[r2SCAN] LiPd2H4 (Fd-3m): volume of the unit cell (Z = 8) = 520.8 Å³, volume per atom = 9.300 Å³
[PBEsol] V₆AlSn (R-3, No. 148): unit-cell volume (hexagonal axes) = 337.6 Å³, number of formula units Z = 3
[r2SCAN+rVV10] C₂₀H₃₆N₂O₄ (P-1, No. 2): conventional cell volume (Z = 1) = 502.2 Å³, volume per atom = 8.100 Å³
[r2SCAN] Cr₄GaC₂As (P-6m2, No. 187): unit cell volume (Z = 1) = 95.60 Å³
[r2SCAN] Nd4Pt3Ga16 (P4/mmm): cell volume V (Z = 1) = 436.8 Å³, volume per atom = 18.99 Å³
[r2SCAN+rVV10] Au₂AlGaS₄ (I-4, No. 82): conventional cell volume = 331.3 Å³, number of atoms in the cell = 16
[PET-MAD-S 1.6 (machine-learned potential)] Hf₂V₂CN₃ (C2/m, No. 12): volume of the unit cell = 165.9 Å³, number of formula units Z = 2, volume per atom = 10.37 Å³
[PET-OMat-S (machine-learned potential)] Nb₂TaC₂ (C2/c, No. 15): unit cell volume = 265.6 Å³, number of formula units Z = 4, volume per atom = 13.28 Å³
[r2SCAN] Au₂CuAgIn₄Te₈ (Amm2, No. 38): unit cell volume (32 atoms) = 1046 Å³, volume per atom = 32.70 Å³
[r2SCAN+rVV10] CuH2F4 (P21/c): volume of the unit cell (14 atoms) = 130.9 Å³
[PBE] Y2Sc2GaN5 (I4/mmm): unit cell volume = 254.3 Å³, number of formula units Z = 2
[r2SCAN] MoPd₄ (I4/m, No. 87): volume of the unit cell (10 atoms) = 148.1 Å³
[r2SCAN] hcp Zn: volume of the conventional unit cell (2 atoms) = 28.68 Å³
[PET-OMAD-S (machine-learned potential)] HfVN2 (P-6m2): unit cell volume = 39.34 Å³, number of atoms in the cell = 4
[LDA] LaInTe₂ (Amm2, No. 38): unit-cell volume = 234.1 Å³, number of formula units Z = 2
[r2SCAN] HfCu (Pm-3m, No. 221): volume of the conventional unit cell = 33.28 Å³, number of atoms in the cell = 2